DFT results

Q: What does DFT (r2SCAN) give for CaEu(OH)₂Br₂ (P3m1)?
A: The magnetic moment per formula unit is 7.00 μB.

Q: What does DFT-LDA give for SmRuSi (P4/nmm) (remark: other calculations of this phase find no net moment)?
A: The total magnetic moment is 6.19 μB per formula unit.

Q: What does r2SCAN+rVV10 give for FeC3O3Se (P-1)?
A: The net moment m per formula unit is 0.00 μB.

Task: estimate the HSEsol result for Ba₂CrTeO₆ (Fm-3m) (remark: another spin order may be lower).
Answer: total spin moment per formula unit 3.96 μB

Task: estimate the DFT (r2SCAN) result for Sr₂Mg₃Al (P6₃/mmc).
Answer: magnetic moment 0.00 μB per formula unit

Q: What does r2SCAN+rVV10 give for Na4W11Si18 (I4/mmm) (remark: the magnetic order is undecided)?
A: The net moment is 1.15 μB/formula unit.

Q: What does hybrid DFT (HSE06) give for TiAg₂Au (Fmmm) (remark: another spin order may be lower)?
A: The total spin moment per formula unit is 1.78 μB.

Task: estimate the DFT (PBEsol) result for Mn₂Ru₅RhGa₄ (Cm) (remark: not the ground state).
Answer: total magnetic moment 5.13 μB per formula unit

Q: What does DFT (r2SCAN) give for WMo₂ReS₈ (P3m1) (remark: another spin order may be lower)?
A: The total spin moment per formula unit is 0.81 μB.

Q: What does DFT (r2SCAN) give for Dy₂O₂(SO₄) (C2/c) (remark: 4f moments left out)?
A: The net moment per formula unit is 0.00 μB.

Task: estimate the DFT (r2SCAN) result for Sr₃Ta₂O₈ (C2/c).
Answer: total magnetic moment per formula unit 0.00 μB

Q: What does DFT (PBEsol) give for Cs2AgF4 (Cmce) (remark: in its own antiferromagnetic order)?
A: The total magnetic moment is 0.00 μB/formula unit.